Calculated properties

We ran r2SCAN meta-GGA on Sr2Np2N5 (space group Ima2) and found that its magnetic moment is 0.00 μB/atom.
We ran DFT (PBEsol) on hexagonal TiCo₇ (space group P6̄m2, #187) (+1.5% (0001) biaxial strain, out-of-plane dimension fixed) (remark: doubtful) and found that its magnetic moment is 1.06 μB/atom.
When triclinic AgSe₆Br₂ (space group P1̄, #2) is calculated with r2SCAN+rVV10, the magnetic moment is 0.00 μB/atom.
We ran r2SCAN meta-GGA on Ba3LaIr2O9 (space group C2/c) and found that its magnetic moment is 0.07 μB/atom.
We ran r2SCAN meta-GGA on triclinic NaNpO₂(AsO₄) (space group P1̄, #2) and found that its magnetic moment is 0.11 μB/atom.
We ran r2SCAN+rVV10 on rhombohedral TlCu₃In₆SnTe₁₃ (space group R3, #146) and found that its magnetic moment is 0.00 μB/atom.
We ran r2SCAN meta-GGA on PaMn2Ga2 (space group I4/mmm) and found that its magnetic moment is 0.00 μB/atom.
We ran r2SCAN meta-GGA on triclinic Ag₂Cr₂O₇ (space group P1̄, #2) and found that its magnetic moment is 0.00 μB/atom.
When orthorhombic RbYbInSe₃ (space group Cmcm, #63) is calculated with r2SCAN+rVV10, the magnetic moment is 0.02 μB/atom.
When monoclinic Eu₂YbTaO₆ (space group C2/m, #12) is calculated with r2SCAN meta-GGA, the magnetic moment is 1.30 μB/atom.
When tetragonal VSn₃ (space group I4/mmm, #139) is calculated with DFT-LDA, the magnetic moment is 0.69 μB/atom.
We ran HSE06 hybrid DFT on tetragonal In₅Ta₅O₄(CN₂)F₂₀ (space group P4/nmm, #129) and found that its magnetic moment is 0.00 μB/atom.
When monoclinic Mn₂Ga₂Ge (space group C2/m, #12) is calculated with r2SCAN meta-GGA, the magnetic moment is 0.00 μB/atom.
We ran r2SCAN meta-GGA on monoclinic Ba₂NiGe₂P₅ (space group P2₁/c, #14) and found that its magnetic moment is 0.00 μB/atom.
When tetragonal LaNiO₃ (space group P4/mbm, #127) is calculated with r2SCAN+U, the magnetic moment is 0.20 μB/atom.
We ran r2SCAN+rVV10 on tetragonal AuTh₄Se₃ (space group I4/mmm, #139) and found that its magnetic moment is 0.00 μB/atom.
When NiIrO4 (space group Cmmm) is calculated with r2SCAN meta-GGA, the magnetic moment is 0.00 μB/atom.
When γ-Ni₂SiO₄ is calculated with TASK, the magnetic moment is 0.57 μB/atom.
When C15 CaIr2 (space group Fd-3m) is calculated with r2SCAN meta-GGA, the magnetic moment is 0.15 μB/atom.
When orthorhombic Mn₃Co (space group Immm, #71) is calculated with r2SCAN meta-GGA, the magnetic moment is 0.00 μB/atom.
We ran r2SCAN meta-GGA on monoclinic Na₃TlF₇ (space group Cm, #8) and found that its magnetic moment is 0.09 μB/atom.
We ran DFT (PBEsol) on rhombohedral Ni₃SeS (space group R3, #146) and found that its magnetic moment is 0.00 μB/atom.
When orthorhombic V₁₁Mo (space group Immm, #71) is calculated with r2SCAN meta-GGA, the magnetic moment is 0.09 μB/atom.
When orthorhombic Cu₂RhF₆ (space group Pnnm, #58) is calculated with r2SCAN+U, the magnetic moment is 0.11 μB/atom.